Computed values

DFT-r2SCAN gives a neutral N-site vacancy in monoclinic MgSc3ZrN5 in No. 8 a change in total cell magnetization due to one vacancy of 0.00 μB.
r²SCAN+rVV10 predicts that a neutral Sr-site vacancy in rhombohedral Sr2PdZn in No. 160 has a change in total cell magnetization due to one vacancy of 0.11 μB.
DFT-r2SCAN gives a neutral Ba-site vacancy in rhombohedral KBa3Pt8 in No. 160 a change in total cell magnetization due to one vacancy of 0.00 μB.
DFT-r2SCAN predicts that a neutral S-site vacancy in cubic Al4GeS4 in No. 205 has a change in total cell magnetization due to one vacancy of 0.00 μB.
r²SCAN+rVV10 gives a neutral Ga-site vacancy in CuAu-type InGaAs2 a change in total cell magnetization due to one vacancy of 0.00 μB.
DFT-r2SCAN gives a neutral Fe-site vacancy in monoclinic Fe2Ni3 in No. 12 a change in total cell magnetization due to one vacancy of -2.59 μB.
r²SCAN+U predicts that a neutral O vacancy in monoclinic FeAsO4 in P21/c has a change in total cell magnetization due to one vacancy of 0.00 μB.
DFT-r2SCAN predicts that a neutral Pt-site vacancy in rhombohedral Na2Pt3In in No. 166 has a change in total cell magnetization due to one vacancy of 0.00 μB.